Computed values

Pd5Au3 (Cmmm); r2SCAN, intrinsic part, bands filled at 300 K; σ_SH (r2SCAN, spin ∥ spin current): 161 ħ/e S/cm; r2SCAN SHC: 635 ħ/e S/cm
Li4MgAu (P6/mmm); r2SCAN, intrinsic part, bands filled at 300 K; σ_SH (r2SCAN, spin ∥ spin current): 187 ħ/e S/cm; r2SCAN SHC: 309 ħ/e S/cm